Calculated properties

InMgNi2 (P4/mmm, No. 123); DFT (r2SCAN); bulk resistivity times mean free path along the axis where the product is largest 8.43 ×10⁻¹⁶ Ω m²
SbSnV (Fmmm, No. 69); DFT (r2SCAN); bulk resistivity times mean free path along the axis where the product is largest 41.6 ×10⁻¹⁶ Ω m²
palladium monotelluride (R3m, No. 160); DFT (r2SCAN); bulk resistivity times mean free path along the axis where the product is largest 35.7 ×10⁻¹⁶ Ω m²
Co8GaSc3 (R3m, No. 160); DFT (r2SCAN); bulk resistivity times mean free path along the axis where the product is largest 16.0 ×10⁻¹⁶ Ω m²; transport spin polarisation 39 %
CoAuTe2 (R-3m); DFT (r2SCAN); bulk resistivity times mean free path along the axis where the product is largest 51.3 ×10⁻¹⁶ Ω m²; transport spin polarisation 40 %
AuIn3Sr2 (Fmmm, No. 69); DFT (r2SCAN); bulk resistivity times mean free path along the axis where the product is largest 31.2 ×10⁻¹⁶ Ω m²
Mg3P2Rh5 (P4/mbm, No. 127); DFT (r2SCAN); bulk resistivity times mean free path along the axis where the product is largest 52.4 ×10⁻¹⁶ Ω m²
MgPt2Ge (Cmcm); DFT (r2SCAN); bulk resistivity times mean free path along the axis where the product is largest 31.6 ×10⁻¹⁶ Ω m²
CuIn3Rh4 (P4/mmm, No. 123); DFT (r2SCAN); bulk resistivity times mean free path along the axis where the product is largest 15.9 ×10⁻¹⁶ Ω m²
BaCaLa (P4/nmm, No. 129); DFT (r2SCAN); bulk resistivity times mean free path along the axis where the product is largest 157 ×10⁻¹⁶ Ω m²
CuHf2N (Cmcm, No. 63); DFT (r2SCAN); bulk resistivity times mean free path along the axis where the product is largest 37.0 ×10⁻¹⁶ Ω m²
Au2Zn5 (C2/c, No. 15); DFT (r2SCAN); bulk resistivity times mean free path along the axis where the product is largest 13.4 ×10⁻¹⁶ Ω m²
La6P2SiTe3 (C2/m, No. 12); r2SCAN+rVV10; bulk resistivity times mean free path along the axis where the product is largest 36.5 ×10⁻¹⁶ Ω m²
Ca6Mg6Sr (Immm, No. 71); DFT (r2SCAN); bulk resistivity times mean free path along the axis where the product is largest 20.6 ×10⁻¹⁶ Ω m²
Cu6SnZn2 (C2/m, No. 12); DFT (r2SCAN); bulk resistivity times mean free path along the axis where the product is largest 9.84 ×10⁻¹⁶ Ω m²
Cu3FeS8 (R-3, No. 148); DFT (r2SCAN); bulk resistivity times mean free path along the axis where the product is largest 20.5 ×10⁻¹⁶ Ω m²
orthorhombic nickel germanide (Pnma, No. 62); DFT (r2SCAN); bulk resistivity times mean free path along the axis where the product is largest 16.5 ×10⁻¹⁶ Ω m²
AgNi5Sc6 (Cmmm, No. 65); DFT (r2SCAN); bulk resistivity times mean free path along the axis where the product is largest 8.94 ×10⁻¹⁶ Ω m²
CoFe6Pt12 (R-3, No. 148); DFT (r2SCAN); bulk resistivity times mean free path along the axis where the product is largest 15.5 ×10⁻¹⁶ Ω m²; transport spin polarisation 72 %
CaGe2PtZn (I-4m2, No. 119); DFT (r2SCAN); bulk resistivity times mean free path along the axis where the product is largest 16.2 ×10⁻¹⁶ Ω m²
Sr2MgPt3Sb4 (P-4m2); DFT (r2SCAN); bulk resistivity times mean free path along the axis where the product is largest 46.6 ×10⁻¹⁶ Ω m²
Ru3Rh6Pt2 (P-1); DFT (r2SCAN); bulk resistivity times mean free path along the axis where the product is largest 7.57 ×10⁻¹⁶ Ω m²
Ca2IrZn6 (P-3m1); DFT (r2SCAN); bulk resistivity times mean free path along the axis where the product is largest 16.8 ×10⁻¹⁶ Ω m²
Ag2InZr (P4mm, No. 99); DFT (r2SCAN); bulk resistivity times mean free path along the axis where the product is largest 12.7 ×10⁻¹⁶ Ω m²